First-principles data

SrCa3Ag4 (Pmm2) / DFT (r2SCAN) / ω_p: 4.23 eV / square root of the mean-square Fermi velocity: 5.55 ×10⁵ m/s / ρλ: 17.6 ×10⁻¹⁶ Ω m² / minimum plasma frequency: 3.66 eV / plasma frequency along the direction where it is highest: 4.96 eV / ρ_0λ along the best axis: 13.1 ×10⁻¹⁶ Ω m²
Y2ScGa6 (P6/mmm) / DFT (PBEsol) / cell volume per atom: 19.4 Å³/atom
VAgAu4 (Pmmm) / DFT (r2SCAN) / mean Bader basin volume V_Bader of V: 10.8 Å³ / mean Bader basin volume V_Bader of Ag: 15.5 Å³ / mean Bader basin volume V_Bader of Au: 19.1 Å³
Sr2CaUN4 (P2/m) / r2SCAN shifted to the HSE06 gap / computed absorption onset relative to the band gap: 0.66 eV / E_onset (direct absorption, α = 10/μm): 2.95 eV / linear absorption coefficient (direct transitions, 589 nm): 0.00 per μm / ideal PCE at 0.5 μm absorber thickness (direct transitions only): 9.9 %
ZrAsO4 (Cm), temp. 300 K / DFT (r2SCAN) / κ_L: 4.4 W/(m K) / phonon thermal conductivity of the isotopically pure crystal: 4.4 W/(m K) / lattice thermal conductivity at a crystallite size of 100 nm: 3.2 W/(m K) / lattice thermal diffusivity α_L: 2.1 mm²/s / C_V: 2.07 MJ/(m³ K) / heat-capacity-weighted anharmonic phonon linewidth as a percentage of frequency: 2.4
Au4In7Sn (P-43m) / DFT (r2SCAN) / lowest zone-center optical phonon frequency (negative if imaginary): 52.50 cm-1
LiTl(BF4)2 (R-3) / DFT (r2SCAN) / computed energy band gap: 6.43 eV
Na2CuAlP2 (Ibam) / DFT (r2SCAN) / E_form: -0.58 eV per atom
AgZnVSO3 (P1) / DFT (r2SCAN) / lowest zone-center optical phonon frequency (negative if imaginary): 53.31 cm-1
CsHSe (100) surface (P21/m), film 9.5 angstroms in thickness / hybrid DFT (HSE06) / E_surf: 0.13 J/m2
Ni(111) on Sr-ended SrSnO3(010) (orthorhombic perovskite structure) / r2SCAN+rVV10 (remark: this method failed a lab check: a work of adhesion's change between two substrates) / ideal work of separation: 1.24 J/m2 / work of adhesion (lesser of the work of separation and twice the metal surface energy): 1.24 J/m2 / wetting angle: 120 deg
CsBiS2 (R3m) / PET-OMat-S (machine-learned potential) / lowest zone-center optical phonon frequency (negative if imaginary): 37.50 cm-1
ZrSn2Se4 (Pbam) / r2SCAN+rVV10 / bulk modulus B_0: 21 GPa
B5AlN4P2 (R3), +1% (0001) biaxial strain / DFT (PBEsol) / conduction-band effective mass: 0.48 m0
BaYFe2O5 (P4/mmm) / r2SCAN+U and PBEsol+U (remark: has imaginary modes) / optical permittivity ε_opt: 11.8 / real part of the refractive index: 3.43 / birefringence: 1.896 / normal-incidence reflectivity from ε_∞: 0.301 / high-frequency polarizability α_∞: 21.5 Å³ per formula unit / largest ω_LO among the polar modes: 629 cm-1
MnRhPdGe (I-4m2) / DFT (r2SCAN) / mean Bader basin volume V_Bader of Mn: 10.3 Å³ / mean Bader basin volume V_Bader of Rh: 16.8 Å³ / mean Bader basin volume V_Bader of Pd: 16.1 Å³ / mean Bader basin volume V_Bader of Ge: 13.8 Å³